Calculated properties

## cubic Ti$_3$SnO (space group Pm$\bar{3}$m), j: 0.0, double counting: fixed, bands: r2scan, kelvin: 600
r2SCAN+DMFT at 600 K with J = 0 eV and a fixed double counting results
smaller of the magnetic-ion shares of the valence and conduction band edge states in DMFT, taken as 0 when no gap exists or a wide band sets it: 0.00 %

## tetragonal Ti$_3$GaAl$_2$ (space group P4/mmm), double counting: fixed, bands: pbesol, kelvin: 600
PBEsol+DMFT at 600 K with a fixed double counting results
smaller of the magnetic-ion shares of the valence and conduction band edge states in DMFT, taken as 0 when no gap exists or a wide band sets it: 0.00 %

## orthorhombic K$_3$BaNb$_2$Mo$_2$O$_{12}$ (space group Fdd2), double counting: following, bands: pbesol, kelvin: 600
PBEsol+DMFT at 600 K results
smaller of the magnetic-ion shares of the valence and conduction band edge states in DMFT, taken as 0 when no gap exists or a wide band sets it: 0.00 %

## Ta2NbCo9 (space group R-3m)
r2SCAN+DMFT at 600 K with a fixed double counting results
smaller of the magnetic-ion shares of the valence and conduction band edge states in DMFT, taken as 0 when no gap exists or a wide band sets it: 0.00 %

## pyrite-type NiSe2 (space group Pa-3), double counting: fixed, bands: pbesol, kelvin: 600
PBEsol+DMFT at 600 K with a fixed double counting results
smaller of the magnetic-ion shares of the valence and conduction band edge states in DMFT, taken as 0 when no gap exists or a wide band sets it: 0.00 %

## orthorhombic Co$_3$In$_2$Ge$_2$ (space group Immm)
PBEsol+DMFT at 600 K with a fixed double counting results
smaller of the magnetic-ion shares of the valence and conduction band edge states in DMFT, taken as 0 when no gap exists or a wide band sets it: 0.00 %

## Fe3Al2Si3 (space group P-1)
PBEsol+DMFT at 600 K with a fixed double counting results
smaller of the magnetic-ion shares of the valence and conduction band edge states in DMFT, taken as 0 when no gap exists or a wide band sets it: 0.00 %

## orthorhombic perovskite SrRuO$_3$
r2SCAN+DMFT at 600 K results
smaller of the magnetic-ion shares of the valence and conduction band edge states in DMFT, taken as 0 when no gap exists or a wide band sets it: 0.00 %

## cubic Fe$_7$Co (space group Im$\bar{3}$m)
PBEsol+DMFT at 600 K with a fixed double counting results
smaller of the magnetic-ion shares of the valence and conduction band edge states in DMFT, taken as 0 when no gap exists or a wide band sets it: 0.00 %

## Li2FeTi3O8 (space group R3m)
r2SCAN+DMFT at 600 K results
smaller of the magnetic-ion shares of the valence and conduction band edge states in DMFT, taken as 0 when no gap exists or a wide band sets it: 0.00 %

## tetragonal Fe$_3$CoAl$_4$ (space group P4/mmm), double counting: fixed, bands: r2scan, kelvin: 600
r2SCAN+DMFT at 600 K with a fixed double counting results
smaller of the magnetic-ion shares of the valence and conduction band edge states in DMFT, taken as 0 when no gap exists or a wide band sets it: 0.00 %

## trigonal Ti$_{11}$CrAl$_6$N$_6$ (space group P31m), double counting: fixed, bands: r2scan, kelvin: 600
r2SCAN+DMFT at 600 K with a fixed double counting results
smaller of the magnetic-ion shares of the valence and conduction band edge states in DMFT, taken as 0 when no gap exists or a wide band sets it: 0.00 %

## CaNi4O6 (space group Cmcm), j: 0.3, double counting: following, bands: pbesol, kelvin: 600
PBEsol+DMFT at 600 K with J = 0.3 eV results
smaller of the magnetic-ion shares of the valence and conduction band edge states in DMFT, taken as 0 when no gap exists or a wide band sets it: 0.00 %

## tetragonal CaFe$_3$ (space group P4mm)
PBEsol+DMFT at 600 K with a fixed double counting results
smaller of the magnetic-ion shares of the valence and conduction band edge states in DMFT, taken as 0 when no gap exists or a wide band sets it: 0.00 %
DMFT lasting moment m averaged over the Fe sites: 2.13 μ_B

## BaLaV2O6 (space group P4/mmm), double counting: following, bands: r2scan, kelvin: 600
r2SCAN+DMFT at 600 K results
smaller of the magnetic-ion shares of the valence and conduction band edge states in DMFT, taken as 0 when no gap exists or a wide band sets it: 0.00 %

## Cr4VWS12 (space group Amm2), double counting: fixed, bands: pbesol, kelvin: 600
PBEsol+DMFT at 600 K with a fixed double counting results
smaller of the magnetic-ion shares of the valence and conduction band edge states in DMFT, taken as 0 when no gap exists or a wide band sets it: 0.00 %

## orthorhombic CuSiO$_3$ (space group Pmma), u: 9.4, double counting: following, bands: r2scan, kelvin: 600
r2SCAN+DMFT at 600 K with U = 9.4 eV results
smaller of the magnetic-ion shares of the valence and conduction band edge states in DMFT, taken as 0 when no gap exists or a wide band sets it: 51 %

## Nb4MnC4 (space group I4/m), double counting: fixed, bands: pbesol, kelvin: 600
PBEsol+DMFT at 600 K with a fixed double counting results
smaller of the magnetic-ion shares of the valence and conduction band edge states in DMFT, taken as 0 when no gap exists or a wide band sets it: 0.00 %

## Nb2Fe3Ge (space group P63/mmc), double counting: fixed, bands: r2scan, kelvin: 600
r2SCAN+DMFT at 600 K with a fixed double counting results
smaller of the magnetic-ion shares of the valence and conduction band edge states in DMFT, taken as 0 when no gap exists or a wide band sets it: 0.00 %

## tetragonal TiAu$_2$ (space group I4/mmm), double counting: fixed, kelvin: 600
r2SCAN+DMFT at 600 K with a fixed double counting results
smaller of the magnetic-ion shares of the valence and conduction band edge states in DMFT, taken as 0 when no gap exists or a wide band sets it: 0.00 %

## WAl (space group P4/nmm)
PBEsol+DMFT at 600 K with a fixed double counting results
smaller of the magnetic-ion shares of the valence and conduction band edge states in DMFT, taken as 0 when no gap exists or a wide band sets it: 0.00 %

## rock-salt MnO (space group Fm-3m), double counting: following, bands: pbesol, kelvin: 600
PBEsol+DMFT at 600 K results
smaller of the magnetic-ion shares of the valence and conduction band edge states in DMFT, taken as 0 when no gap exists or a wide band sets it: 0.00 %

## L10 FeNi (space group P4/mmm), double counting: fixed, kelvin: 600
r2SCAN+DMFT at 600 K with a fixed double counting results
smaller of the magnetic-ion shares of the valence and conduction band edge states in DMFT, taken as 0 when no gap exists or a wide band sets it: 0.00 %

## trigonal Ti$_3$Nb$_2$Mn$_6$Al (space group P$\bar{3}$m1), double counting: fixed, bands: r2scan, kelvin: 600
r2SCAN+DMFT at 600 K with a fixed double counting results
smaller of the magnetic-ion shares of the valence and conduction band edge states in DMFT, taken as 0 when no gap exists or a wide band sets it: 0.00 %

## cubic ZrFe$_4$Al (space group F$\bar{4}$3m)
PBEsol+DMFT at 600 K with a fixed double counting results
smaller of the magnetic-ion shares of the valence and conduction band edge states in DMFT, taken as 0 when no gap exists or a wide band sets it: 0.00 %
DMFT lasting moment m averaged over the Fe sites: 1.10 μ_B

## trigonal Ta$_2$VFe$_2$CoSb$_3$ (space group P3m1), double counting: fixed, bands: r2scan, kelvin: 600
r2SCAN+DMFT at 600 K with a fixed double counting results
smaller of the magnetic-ion shares of the valence and conduction band edge states in DMFT, taken as 0 when no gap exists or a wide band sets it: 0.00 %

## Ba$_2$YCu$_4$O$_8$ (Y124)
r2SCAN+DMFT at 600 K with a fixed double counting results
smaller of the magnetic-ion shares of the valence and conduction band edge states in DMFT, taken as 0 when no gap exists or a wide band sets it: 0.00 %

## tetragonal V$_2$Fe$_4$BeSi (space group P4/mmm), double counting: fixed, bands: pbesol, kelvin: 600
PBEsol+DMFT at 600 K with a fixed double counting results
smaller of the magnetic-ion shares of the valence and conduction band edge states in DMFT, taken as 0 when no gap exists or a wide band sets it: 0.00 %

## V5Ge (space group Cmmm)
PBEsol+DMFT at 600 K with a fixed double counting results
smaller of the magnetic-ion shares of the valence and conduction band edge states in DMFT, taken as 0 when no gap exists or a wide band sets it: 0.00 %

## hexagonal Lu$_2$Co$_{15}$Ru$_2$ (space group P6$_3$/mmc)
PBEsol+DMFT at 600 K with a fixed double counting results
smaller of the magnetic-ion shares of the valence and conduction band edge states in DMFT, taken as 0 when no gap exists or a wide band sets it: 0.00 %

## Co2Sn5 (space group C2/c)
r2SCAN+DMFT at 600 K with a fixed double counting results
smaller of the magnetic-ion shares of the valence and conduction band edge states in DMFT, taken as 0 when no gap exists or a wide band sets it: 0.00 %

## CoNb2N3 (space group P-62m), double counting: following, bands: pbesol, kelvin: 600
PBEsol+DMFT at 600 K results
smaller of the magnetic-ion shares of the valence and conduction band edge states in DMFT, taken as 0 when no gap exists or a wide band sets it: 0.00 %